First-principles data

Formula; Symmetry; Method; Result
AcCdAsSe; I-4m2; r2SCAN+rVV10; cell volume (16 atoms) 456.0 Å³
B₂Ir₂Mg; Fddd; r²SCAN; "unit cell volume 547.6 Å³; number of formula units Z 8; volume per atom 13.69 Å³"
O₄RhSb; I4₁md; r2SCANh; "unit cell volume 264.7 Å³; number of atoms in the cell 24"
InTaSe2; P-6m2; r2SCAN+rVV10; cell volume V (Z = 1) 93.40 Å³
Au₂Bi₂CdCs₂; C2/m; r2SCANh; unit cell volume (14 atoms) 649.3 Å³
Hf2TiSe6; R-3; rVV10; "unit cell volume (hexagonal axes, Z = 3) 667.1 Å³; volume per atom 24.71 Å³"
Sn(NO3)4; P21/c; r2SCAN+rVV10; unit-cell volume (Z = 4) 852.7 Å³
Cs₂NaO₄V; P2₁/m; r2SCAN+rVV10; "unit cell volume (Z = 2) 301.9 Å³; volume per atom 18.87 Å³"
CaIn2Te4; I422; r²SCAN; "volume of the conventional unit cell 485.3 Å³; number of formula units Z 2"
ScNi2Se3F; P-6m2; PET-OMat-S (machine-learned potential); "unit cell volume 119.3 Å³; number of formula units Z 1"
Cu₄Ge₂Zr₃; P6̄2m; r2SCAN+rVV10; "cell volume 140.9 Å³; number of atoms in the cell 9"
Sc12HfAl3; P4/mmm; r²SCAN; "unit-cell volume 359.0 Å³; number of atoms in the cell 16"